DFT results

FeB-type titanium monosilicide in Pnma, #62 by r2SCAN => cell volume V (8 atoms) 117.9 Å³
ordered Cs₀.₇₅K₀.₂₅I in Cmmm, #65 by HSE06 => cell volume V (16 atoms) 900.8 Å³, volume per atom 56.30 Å³
SrAu₂O₂ in I4₁/amd, #141 by MACE-MPA-0 (machine-learned potential) => cell volume V 351.0 Å³, number of formula units Z 4
Mn₆Al₂O in P-3m1, #164 by MACE-MPA-0 (machine-learned potential) => cell volume V 139.2 Å³, number of atoms in the cell 9
SnC2O4 in C2/c by rev-vdW-DF2 => cell volume V (Z = 4) 378.4 Å³
ThGeOTe2 in R-3m by r2SCAN+rVV10 => cell volume V (hexagonal axes, 30 atoms) 794.4 Å³
IrAgCu3 in Cm by PET-OMat-S (machine-learned potential) => cell volume V (Z = 2) 137.0 Å³, volume per atom 13.70 Å³
WMo₃N₆ in Cm, #8 by r2SCAN => cell volume V 216.2 Å³, number of formula units Z 2
W4Rh in I4/m by optB88-vdW => cell volume V (Z = 2) 158.8 Å³
YTiO3 in P63/mmc by SevenNet-0 (machine-learned potential) => cell volume V (10 atoms) 130.2 Å³, volume per atom 13.02 Å³
SrNb2O6 in P-31m by SevenNet-l3i5+D3(BJ) (machine-learned potential) => cell volume V (Z = 1) 131.2 Å³
W₂NiPt in P4/mmm, #123 by EAM (force field) => cell volume V (Z = 1) 60.96 Å³, volume per atom 15.24 Å³
ordered Si₀.₈₇₅Ge₀.₁₂₅ in P-43m, #215 by PET-OMat-S (machine-learned potential) => cell volume V 166.1 Å³, number of atoms in the cell 8
CsRbAg6TeS3 in Cm by r2SCAN => cell volume V 770.1 Å³, number of formula units Z 2, volume per atom 32.09 Å³
ScZr₂ in C2/m, #12 by r2SCAN => cell volume V (12 atoms) 284.4 Å³, volume per atom 23.70 Å³
Al₅AsSb₄ in Cm, #8 by LAK => cell volume V 584.1 Å³, number of formula units Z 2